Calculated properties

Na(110) on ZrO2(001) (tetragonal zirconia structure) by r²SCAN+rVV10 (remark: this method failed a lab check: a work of adhesion's change between two substrates) → interfacial work of separation 0.77 J/m², min(W<sub>sep</sub>, 2γ_metal) 0.53 J/m², Young–Dupré contact angle 0 °
Mo<sub>3</sub>B<sub>2</sub>(100) on a Mg<sub>3</sub>Nb<sub>6</sub>O<sub>11</sub>(01-12) substrate by r²SCAN+rVV10 (remark: this method failed a lab check: work of separation) → interfacial work of separation 3.09 J/m²
AlGaAs<sub>2</sub>(100) [zincblende (110)] on a TiPtGe(100) substrate by r²SCAN+rVV10 → interfacial work of separation 1.69 J/m², shortest film–substrate distance 2.51 Å, interface dipole 0.31 eV
SrMg(110) on a Ni(110) substrate by r²SCAN+rVV10 → interfacial work of separation 2.82 J/m², shortest film–substrate distance 2.63 Å, contact potential difference (CPD) -1.48 eV
TiSi(210) on a PbSe(100) substrate by r²SCAN+rVV10 (remark: this method failed a lab check: work of separation) → interfacial work of separation 0.93 J/m²
SrS(100) on a PbS(100) substrate by r²SCAN+rVV10 → interfacial work of separation 0.929 J/m², shortest film–substrate distance 2.98 Å
bilayer MgIn2Se4 by r²SCAN+rVV10 (remark: this method failed a lab check: work of separation) → work of adhesion 0.252 J/m²
rhombohedral GeTe(11-20) on a Cs<sub>2</sub>ZrCl<sub>6</sub>(110) substrate by r²SCAN+rVV10 → interfacial work of separation 0.136 J/m², shortest film–substrate distance 3.16 Å, interface dipole 0.161 eV
MnPt(110) on a hexagonal CdS(10-10) substrate by r²SCAN+rVV10 (remark: this method failed a lab check: work of separation) → interfacial work of separation 1.44 J/m²
TaO<sub>2</sub>(100) on an Au(111) substrate by r²SCAN+rVV10 → interfacial work of separation 0.765 J/m², shortest film–substrate distance 2.58 Å, contact potential difference (CPD) -0.898 eV
In(101) in contact with CoSi(110) (FeSi type) by r²SCAN+rVV10 → interfacial work of separation 1.59 J/m², min(W<sub>sep</sub>, 2γ_metal) 1.03 J/m², Young–Dupré contact angle 0 °, equilibrium interfacial distance d<sub>0</sub> 1.72 Å
Mo<sub>2</sub>N(001) on a Sb<sub>2</sub>TeSe<sub>2</sub>(0001) substrate by r²SCAN+rVV10 (remark: this method failed a lab check: work of separation) → interfacial work of separation 1.44 J/m²
Ag<sub>3</sub>PS<sub>4</sub>(100) on a ThNiSn(100) substrate by r²SCAN+rVV10 → interfacial work of separation 2.02 J/m², shortest film–substrate distance 2.40 Å, interface dipole 1.26 eV
fcc Co(100) on a t-ZrO<sub>2</sub>(001) substrate by r²SCAN+rVV10 (remark: this method failed a lab check: work of separation) → interfacial work of separation 1.66 J/m²
SnO<sub>2</sub>(100) on a LaTaO<sub>4</sub>(100) substrate by r²SCAN+rVV10 → interfacial work of separation 0.790 J/m², shortest film–substrate distance 2.36 Å, interface dipole 1.85 eV
CoPt(001) on a Cs<sub>2</sub>SnCl<sub>6</sub>(100) substrate by r²SCAN+rVV10 (remark: this method failed a lab check: work of separation) → interfacial work of separation 0.32 J/m²
MnIr(112) on a SrTiO<sub>3</sub>(110) substrate by r²SCAN+rVV10 (remark: this method failed a lab check: work of separation) → interfacial work of separation 1.72 J/m²
Fd-3m Fe3O4(111) on P63/mmc Cd(0001) by r²SCAN+rVV10 → interfacial work of separation 1.11 J/m², shortest film–substrate distance 2.31 Å, contact potential difference (CPD) 1.35 eV
Nb<sub>3</sub>S<sub>4</sub>(10-10) on a LaPb<sub>3</sub>(110) substrate by r²SCAN+rVV10 → interfacial work of separation 1.57 J/m², shortest film–substrate distance 2.86 Å, contact potential difference (CPD) 0.371 eV
CaCl<sub>2</sub>(100) on a SnO<sub>2</sub>(110) substrate by r²SCAN+rVV10 → interfacial work of separation 1.14 J/m², shortest film–substrate distance 2.21 Å, interface dipole 0.186 eV
CdZnTe<sub>2</sub>(100) [zincblende (110)] on a rhombohedral LaAlO<sub>3</sub>(10-14) substrate by r²SCAN+rVV10 → interfacial work of separation 0.65 J/m², shortest film–substrate distance 1.97 Å, interface dipole 0.69 eV
Fm-3m Au(111) on P21/c BaO2H2(001) by r²SCAN+rVV10 (remark: this method failed a lab check: work of separation) → interfacial work of separation 0.661 J/m²
BeO(10-10) on a SrSe(100) substrate by r²SCAN+rVV10 → interfacial work of separation 1.14 J/m², shortest film–substrate distance 2.43 Å, interface dipole 0.911 eV
Fd-3m LaRu2(111) on P6/mmm ScB2(0001) by r²SCAN+rVV10 → interfacial work of separation 4.78 J/m², shortest film–substrate distance 2.26 Å, contact potential difference (CPD) -2.87 eV
In(110) on a Zr<sub>3</sub>Si(100) substrate by r²SCAN+rVV10 → interfacial work of separation 2.66 J/m², shortest film–substrate distance 2.71 Å, contact potential difference (CPD) 0.697 eV
Au(111) on a ScAlN<sub>2</sub>(110) [wurtzite (10-10)] substrate, lattice match 4 by r²SCAN+rVV10 (remark: this method failed a lab check: work of separation) → interfacial work of separation 1.55 J/m²
Li(110) on a SrGa<sub>4</sub>(112) substrate by r²SCAN+rVV10 → interfacial work of separation 1.38 J/m², shortest film–substrate distance 2.58 Å, contact potential difference (CPD) -0.586 eV
LaPd<sub>3</sub>(110) on a rhombohedral BaTiO<sub>3</sub>(11-20) substrate by r²SCAN+rVV10 (remark: this method failed a lab check: work of separation) → interfacial work of separation 1.89 J/m²
YB<sub>12</sub>(100) on an IrSi(011) substrate by r²SCAN+rVV10 → interfacial work of separation 2.96 J/m², shortest film–substrate distance 2.04 Å, contact potential difference (CPD) 0.322 eV
WC(11-20) on a PtS(101) substrate by r²SCAN+rVV10 (remark: this method failed a lab check: work of separation) → interfacial work of separation 2.41 J/m²
Mg(0001) in contact with Nb<sub>2</sub>O<sub>5</sub>(111) (B-type pentoxide type) by r²SCAN+rVV10 (remark: this method failed its lab check) → interfacial work of separation 1.28 J/m², min(W<sub>sep</sub>, 2γ_metal) 1.28 J/m², Young–Dupré contact angle 21 °
Tb(10-11) on an AuSn<sub>4</sub>(001) substrate by r²SCAN+rVV10 → interfacial work of separation 2.59 J/m², shortest film–substrate distance 2.87 Å, contact potential difference (CPD) -1.11 eV